Ti4Cu2O [Fd-3m], double counting: fixed, kelvin: 600 by r2SCAN+DMFT at 600 K with a fixed double counting → magnetic-ion PDOS normalized to the total DOS at the poorer DMFT gap edge (0 when the gap is absent or determined by a wide band) 0.00 %